{"formula": "KNa₂AsBr₆", "sg": "#146", "xc": "r²SCAN+rVV10", "band centre from the valence band top (filled shells, Br 4p) [eV]": -1.28}
{"formula": "La₂MgNi", "sg": "#123", "xc": "r2SCAN", "width of hyperbolic range [eV]": 0.00, "mean interband ε2 from 800 to 2500 nm": 33}
{"formula": "chalcopyrite cadmium germanium phosphide", "sg": "#122", "case": "zirconium substituting for cadmium (ZrCd), 1 of 16 replaced", "xc": "r2SCAN", "net spin moment of the cell [μB]": 2, "largest spin moment on one atom [μB]": 0.728}
{"formula": "β-Ga₂O₃(100) contacted by NbPt₂", "xc": "r2SCAN", "interface energy [J/m²]": 1.58}
{"formula": "La₂NbO₅", "sg": "#62", "xc": "HSE06", "computed gap of one spin [eV]": 4.62}
{"formula": "ZnTe", "sg": "F-43m", "case": "Al on Zn's site next to Cl on Te's site", "xc": "HSE06", "remark": "Al_Zn–Cl_Te(-2) can rearrange into a lower defect; the host may rearrange around Al_Zn–Cl_Te(-2); Al_Zn–Cl_Te can rearrange into a lower defect", "metastable transition level above valence band (-1/-2) [eV]": 1.87, "metastable transition level below conduction band (-1/-2) [eV]": 0.36}
{"formula": "Ti(PO₄)F", "sg": "#15", "xc": "r²SCAN shifted to the HSE06 gap", "refractive index at 589 nm (at 58° from a)": 1.80, "refractive index at 589 nm (along b)": 1.98, "refractive index at 589 nm (at 29° from c)": 2.01}
{"formula": "layered perovskite Ca₃Ti₂O₇", "case": "vacant calcium site (VCa), 8b position, fractional coordinates 0.19, 0.24, 0.08", "xc": "HSE06", "transition level above valence band (+4/+3) [eV]": 0.35, "transition level below conduction band (+4/+3) [eV]": 3.71, "transition level above valence band (+3/+2) [eV]": 0.86, "transition level below conduction band (+3/+2) [eV]": 3.20, "transition level above valence band (+2/+1) [eV]": 1.25, "transition level below conduction band (+2/+1) [eV]": 2.81}
{"formula": "Sc₅Ni₄In", "sg": "#123", "xc": "r2SCAN", "plasma frequency [eV]": 4.93, "rms Fermi velocity [×10⁵ m/s]": 4.92, "resistivity times mean free path [×10⁻¹⁶ Ω m²]": 10.5, "lowest plasma frequency [eV]": 3.37, "highest plasma frequency [eV]": 5.55, "resistivity times mean free path along best axis [×10⁻¹⁶ Ω m²]": 8.67}
{"formula": "Pt₆Si₅(001) grown on B₆As(01-12)", "xc": "r²SCAN+rVV10", "shortest distance across [Å]": 1.93, "interface dipole [eV]": 0.168}
{"formula": "Cs2KTiF6", "sg": "Immm", "xc": "r²SCAN+U", "energy above hull [meV/atom]": 0.0, "density [g/cm³]": 4.11}
{"formula": "Fe₁₂PtPd₃", "sg": "#229", "case": "neutral platinum-on-palladium antisite defect (PtPd), simulation box of 32 atoms", "xc": "r2SCAN", "density of states within about 0.4 eV of the Fermi level [states/eV per atom]": 0.874, "spin polarisation near the Fermi level [%]": -73.14, "net spin moment of the cell [μB]": 74.07, "largest spin moment on one atom [μB]": 3.086}
{"formula": "RuIrTe4", "sg": "P2/m", "case": "193Ir Mössbauer spectrum", "xc": "r2SCAN", "isomer shift against Ir metal (Ir) [mm/s]": -0.92}
{"formula": "BaGdCl5", "sg": "C2/c", "xc": "r²SCAN+rVV10", "computed band gap [eV]": 3.38}
{"formula": "La₃RuGa₃Ge₂", "sg": "#189", "xc": "r2SCAN", "unscreened plasma energy of free electrons [eV]": 2.50, "least unscreened plasma energy over polarisations [eV]": 2.30, "lowest plasmon [eV]": 13.89, "sunlight absorbed by an opaque piece [%]": 48, "daylight through a 10 nm film [%]": 16, "width of hyperbolic range [eV]": 0.00}
{"formula": "InAs0.756Sb0.244", "sg": "F-43m", "case": "random alloy", "xc": "HSE06", "computed band gap with spin-orbit coupling [eV]": 0.16, "computed gap bowing [eV]": 0.63}